Calculated properties

## C15 YFe2 (Fd-3m)
r2SCAN results
unit cell volume: 398.9 Å³
number of atoms in the cell: 24

## NbMoSe2Te2 (Cm)
r2SCAN+D3(BJ) results
unit cell volume (Z = 2): 279.9 Å³
volume per atom: 23.33 Å³